SnSiSe4 in I-42m by DD-r2SCANH with spin-orbit coupling → excess of the least direct gap over the band gap by DD-r2SCANH 0.15 eV
zirconium titanate in P2/c by DD-r2SCANH with spin-orbit coupling → excess of the least direct gap over the band gap by DD-r2SCANH 0.36 eV
wolframite-type scandium tantalate in P2/c by DD-r2SCANH with spin-orbit coupling → excess of the least direct gap over the band gap by DD-r2SCANH 0.00 eV
Mg4ZrN4 (magnesium zirconium nitride) in P-1 by DD-r2SCANH with spin-orbit coupling → excess of the least direct gap over the band gap by DD-r2SCANH 0.15 eV
cubic Pb2MgTeO6 by DD-r2SCANH with spin-orbit coupling → excess of the least direct gap over the band gap by DD-r2SCANH 0.00 eV
Sc3AlO6 in Cmc21 by DD-r2SCANH → excess of the least direct gap over the band gap by DD-r2SCANH 0.02 eV
LiSiB6 in Cmce by DD-r2SCANH → excess of the least direct gap over the band gap by DD-r2SCANH 0.58 eV